DFT results

Task: estimate the GGA-PBEsol result for monoclinic MnPd₁₀ intermetallic [C2/m, #12].
Answer: magnetic moment 4.99 μB per formula unit

Task: estimate the r2SCAN+rVV10 result for orthorhombic As₃Be₂La₄Sb₅ [Pmm2, #25].
Answer: magnetic moment 0.00 μB per formula unit